First-principles data

crystal & symmetry & theory & mean lattice thermal conductivity at 300 K [W/(m K)] & lattice thermal conductivity across the c axis at 300 K [W/(m K)] & lattice thermal conductivity along the c axis at 300 K [W/(m K)] & mean lattice thermal conductivity at 300 K with a single isotope of each element [W/(m K)] \\
\hline
trigonal SrMg2P2 & P-3m1, trigonal & PET-OMAD-S+D3(BJ) (machine-learned potential) & 7.923 & 8.357 & 7.054 & 8.024 \\